{"formula": "LaFeRhO₆", "sg": "P2₁/m, monoclinic", "xc": "r²SCAN+U", "cell volume (18 atoms) [Å³]": 231.5, "volume per atom [Å³]": 12.86}
{"formula": "EuPd₂Si₂", "sg": "I4/mmm, tetragonal", "xc": "revPBE", "cell volume V [Å³]": 183.3, "number of formula units Z": 2}
{"formula": "Fe₃Ni₅", "sg": "R3̄m, rhombohedral", "xc": "DFT (r2SCAN)", "unit cell volume (hexagonal axes) [Å³]": 264.6, "number of formula units Z": 3}
{"formula": "Ga₃AlNAs₃", "sg": "Pm, monoclinic", "xc": "r²SCAN+D3(BJ)", "cell volume V (Z = 1) [Å³]": 151.3}